Calculated properties

Task: estimate the r²SCAN result for K2RhInH6 (R-3m, #166).
Answer: electron effective mass 0.73 m_e

Task: estimate the GGA-PBEsol result for BeZn2S3 (P3m1, #156) ((10-10)-plane biaxial strain: +2%).
Answer: electron effective mass 0.21 m_e

Task: estimate the r²SCAN result for 3R-AgAlO2.
Answer: electron effective mass 0.54 m_e

Q: What does DFT-LDA give for xenotime-type LuPO4?
A: The electron effective mass is 0.47 m_e.

Task: estimate the GGA-PBE result for zinc-blende GaP (F-43m).
Answer: electron effective mass 0.10 m_e
Experiment gives it an electron mass of 0.25 m_e (n-type, cyclotron mass, B along [100], pulsed-field cyclotron resonance).

Task: estimate the r2SCAN+rVV10 result for Zn2P2Se6 (P-31c, #163).
Answer: electron effective mass 0.21 m_e

Q: What does PBE+D3 give for calcite (CaCO3) (remark: doubtful)?
A: The electron effective mass is 2.23 m_e.

Q: What does r²SCAN give for CuGe2P3 (Cc, #9)?
A: The electron effective mass is 0.21 m_e.

Task: estimate the WC result for HfZrGe2O8 (I-4, #82) ((001)-plane biaxial strain: +3%).
Answer: electron effective mass 0.82 m_e

Task: estimate the GGA-PBEsol result for MgSnN2 (R-3m, #166).
Answer: electron effective mass 0.17 m_e

Q: What does PBEsol+D3 give for Al3SbAs2 (I-4m2) (remark: doubtful)?
A: The electron effective mass is 0.33 m_e.

Q: What does DFT-LDA give for GaScIn2N4 (R-3m, #166)?
A: The electron effective mass is 0.29 m_e.